Calculated properties

WC run on tetragonal AuPdSb₄ (P4/mmm) finished: cell volume V = 147.9 Å³, number of atoms in the cell = 6
r2SCAN meta-GGA run on Ca3Mn5N8 (P-4) finished: volume of the unit cell (Z = 1) = 202.7 Å³
DFT (PBEsol) run on YPtBi (F-43m) finished: cell volume = 293.9 Å³, number of atoms in the cell = 12
DFT (PBEsol) run on Fe6IrAl (C2/m) finished: unit cell volume = 189.0 Å³, number of formula units Z = 2
rVV10 run on monoclinic TaZr₂Se₂S₃Te (Cm) finished: cell volume = 440.9 Å³, number of formula units Z = 2, volume per atom = 24.49 Å³
r2SCAN+D3(BJ)-ATM run on YAP (AlYO₃) finished: unit cell volume = 202.3 Å³, number of atoms in the cell = 20
WC run on monoclinic Cs₂H₂S (C2/c) finished: conventional cell volume (Z = 4) = 514.6 Å³, volume per atom = 25.73 Å³
EAM (force field) run on trigonal Cu₅Ni (P-3m1) finished: cell volume V (6 atoms) = 70.01 Å³
DFT (PBEsol) run on monoclinic Cr₂Ti₂C₃ (C2/m) finished: volume of the conventional unit cell = 142.6 Å³, number of atoms in the cell = 14
DFT (PBE) run on Ba2Hf2N3Cl3 (P-4m2) finished: volume of the conventional unit cell = 213.8 Å³, number of formula units Z = 1
r2SCAN meta-GGA run on cubic NbSc₃N₄ (Pm-3m) finished: unit cell volume = 88.32 Å³, number of atoms in the cell = 8
MACE-MPA-0+D3(BJ) (machine-learned potential) run on orthorhombic Nb₂Pd₃Se₈ (Pbam) finished: cell volume V = 571.1 Å³, number of atoms in the cell = 26, volume per atom = 21.97 Å³
r2SCAN meta-GGA run on cubic Rh₇Nb (Fm-3m) finished: cell volume = 451.2 Å³, number of formula units Z = 4
r2SCAN meta-GGA run on tetragonal Ga₂AuHf (P4/mmm) finished: cell volume = 68.36 Å³, number of atoms in the cell = 4
PET-OMAD-S (machine-learned potential) run on monoclinic GaY₃La₂Se₄ (Cm) finished: unit cell volume = 507.3 Å³, number of atoms in the cell = 20, volume per atom = 25.37 Å³
DFT (PBE) run on rhombohedral ZnCdSSe (R3m) finished: unit-cell volume (hexagonal axes) = 300.0 Å³, number of formula units Z = 3
r2SCAN+rVV10 run on Tl3Ce3PaS8 (R-3m) finished: unit-cell volume (hexagonal axes) = 1338 Å³, number of atoms in the cell = 45
PET-OMAD-S (machine-learned potential) run on monoclinic MoW (P2₁/m) finished: unit cell volume = 62.11 Å³, number of formula units Z = 2, volume per atom = 15.53 Å³
r2SCAN+rVV10 run on CuFeO(AsO4) (C2/c) finished: volume of the unit cell (Z = 4) = 373.4 Å³
DFT (PBEsol) run on monoclinic Mo₂WN₃ (C2/m) finished: cell volume V (Z = 4) = 236.6 Å³
r2SCAN meta-GGA run on monoclinic Co₂GeAs (P2₁/c) finished: volume of the conventional unit cell = 207.0 Å³, number of formula units Z = 4
r2SCAN+SOC run on InSn (Pmmn) (remark: doubtful: it relaxed to a cell whose proportions differ from the given one's by over 8%) finished: cell volume V = 107.6 Å³, number of atoms in the cell = 4
revPBE+D3 run on orthorhombic V₄Ag₁₁KO₁₆ (Pbca) finished: unit-cell volume (Z = 4) = 1814 Å³, volume per atom = 14.17 Å³
r2SCAN meta-GGA run on Al2B3P4As (Cm) finished: volume of the unit cell = 307.1 Å³, number of atoms in the cell = 20